First-principles data

Compound  Symmetry  Functional  Remark  ΔH_f [eV/atom]
orthorhombic SrYCuSe₃  No. 63  vdW-DF-cx  doubtful: it includes the strain energy of another functional's geometry  -1.69
rhombohedral Ta₄Mo₃  No. 166  r2SCAN-L  -  -0.17
Mg4Zn3  R-3  r²SCAN  -  -0.05
orthorhombic MgPtZn  No. 38  PET-MAD-S 1.6 (machine-learned potential)  -  -0.63
orthorhombic AgCuHfSe₃  No. 63  optB88-vdW  -  -0.73
orthorhombic ordered K₀.₂₅Na₀.₇₅F  No. 65  r²SCAN  -  -2.90
rhombohedral LiRuBr₆  No. 148  r²SCAN  not the ground state  -0.75
orthorhombic Sr₂YMn₂AlO₇  No. 46  r2SCAN+U  -  -2.96